DFT results

## orthorhombic ordered Cd0.2Zn0.8S (Imm2), (100) surface plane, 3.8 Å thick
HSE06 results
conduction band minimum below the vacuum level: 3.1 eV

## rhombohedral CdRb4Br6 (R-3c), (01-12) surface plane, outermost layer Br, subsurface Rb, from the bulk band edges
r2SCAN+rVV10 results
conduction band minimum below the vacuum level: 3.5 eV

## monoclinic PbIn2HgCl4 (C2/m), (010) surface plane, 8.7 Å thick
HSE06 results
conduction band minimum below the vacuum level: 2.8 eV

## monoclinic Sr2CoP2O8 (P21/c), (100) surface plane, outermost layer half a layer of Sr2O2, subsurface PO, from the bulk band edges
r2SCAN+U results
conduction band minimum below the vacuum level: 1.4 eV